DFT results

We ran r²SCAN+D3(BJ) on Al1 In3 N4 in Pm and found that its unit cell volume (8 atoms) is 112.2 Å³ and its volume per atom is 14.02 Å³.
We ran GGA-PBE on SnTe2 in Fd-3m and found that its unit cell volume (Z = 16) is 1624 Å³.
We ran MACE-MPA-0 (machine-learned potential) on GaInPSb in Pmm2 and found that its unit cell volume is 112.0 Å³ and its number of atoms in the cell is 4.
When W3MoTe8 in P-6m2 is calculated with rVV10, the unit cell volume is 319.4 Å³ and the number of formula units Z is 1.
We ran GGA-PBEsol on In3 Lu1 in Pm-3m and found that its unit cell volume (4 atoms) is 92.58 Å³ and its volume per atom is 23.14 Å³.
We ran r²SCAN+rVV10 on NH4Eu(SO4)2 in P21/c and found that its unit cell volume (64 atoms) is 656.6 Å³.
We ran SevenNet-l3i5 (machine-learned potential) on Cd4 Cu1 Ga1 O6 in P2/m and found that its unit cell volume (12 atoms) is 152.5 Å³ and its volume per atom is 12.71 Å³.
We ran r²SCAN+rVV10 on C11H9Cl2N3O5 in P-1 and found that its unit cell volume (Z = 2) is 633.6 Å³ and its volume per atom is 10.56 Å³.
When Co1 Ni4 V2 in C2/m is calculated with r²SCAN, the unit cell volume is 154.8 Å³ and the number of atoms in the cell is 14.
When F8 Ta1 Y1 in Pc is calculated with r²SCAN+rVV10, the unit cell volume (20 atoms) is 248.8 Å³.
When Al1 V3 in P4/mmm is calculated with GGA-PBEsol, the unit cell volume is 54.06 Å³, the number of atoms in the cell is 4 and the volume per atom is 13.52 Å³.
When YSCl in Pmmn is calculated with r²SCAN+rVV10, the unit cell volume (Z = 2) is 158.9 Å³.
We ran PET-OMat-S (machine-learned potential) on Al1 As2 B3 Bi2 in Cm and found that its unit cell volume is 315.9 Å³ and its number of formula units Z is 2.
We ran r²SCAN on Ba2 Bi2 O13 Si4 in C2/c and found that its unit cell volume is 1212 Å³ and its number of formula units Z is 4.
We ran DFT-LDA on In1 S1 Sb1 in C2/m and found that its unit cell volume is 331.2 Å³ and its number of formula units Z is 4.
We ran r²SCAN+rVV10 on B2 La1 O6 Rh1 in R-3 and found that its unit cell volume (hexagonal axes) is 336.9 Å³ and its number of formula units Z is 3.
When Ce8 Gd2 O19 in P-4m2 is calculated with r²SCAN+U, the unit cell volume (29 atoms) is 403.1 Å³.
When B6 Mo2 Sc1 in P6/mmm is calculated with r²SCAN, the unit cell volume (9 atoms) is 80.53 Å³.
When Cu1 Mg3 O4 in C2/m is calculated with GGA-PBEsol, the unit cell volume (16 atoms) is 149.5 Å³.
When rock-salt ScC is calculated with r²SCAN+D3(BJ), the unit cell volume is 101.2 Å³, the number of formula units Z is 4 and the volume per atom is 12.65 Å³.
We ran GGA-PBEsol on V2WTa2 in R-3m and found that its unit cell volume (hexagonal axes) is 230.1 Å³ and its number of formula units Z is 3.
When BaAgScTe3 in Cmcm is calculated with r²SCAN, the unit cell volume is 744.0 Å³, the number of formula units Z is 4 and the volume per atom is 31.00 Å³.
When O5 Rb2 Zr2 in P4/mmm is calculated with optB88-vdW, the unit cell volume is 152.3 Å³, the number of formula units Z is 1 and the volume per atom is 16.92 Å³.
When Ga2 Mn2 Si1 in P-3m1 is calculated with r²SCAN, the unit cell volume (5 atoms) is 72.30 Å³.
We ran GGA-PBEsol on fluorite-type PtGa2 in Fm-3m and found that its unit cell volume is 207.7 Å³ and its number of formula units Z is 4.
When Co5 Mo1 Ti6 in P4/mmm is calculated with r²SCAN, the unit cell volume is 165.1 Å³, the number of atoms in the cell is 12 and the volume per atom is 13.76 Å³.
We ran r²SCAN+rVV10 on Al1 In1 Nb1 Se5 in C2 and found that its unit cell volume (64 atoms) is 1657 Å³.
When Hf1 O8 Sn3 in Pmmm is calculated with r²SCAN, the unit cell volume (Z = 1) is 146.7 Å³.
When AgNiIn3 in P3m1 is calculated with r²SCAN, the unit cell volume is 99.19 Å³, the number of formula units Z is 1 and the volume per atom is 19.84 Å³.
We ran r²SCAN+rVV10 on Si13 Sn1 in R3m and found that its unit cell volume (hexagonal axes) is 880.1 Å³, its number of formula units Z is 3 and its volume per atom is 20.96 Å³.
We ran GGA-PBEsol on Sr2HfNbO6 in P4/mmm and found that its unit cell volume is 133.6 Å³, its number of atoms in the cell is 10 and its volume per atom is 13.36 Å³.
We ran r²SCAN+rVV10 on Ca1 In1 N1 Sr2 in P4/mmm and found that its unit cell volume is 136.3 Å³ and its number of atoms in the cell is 5.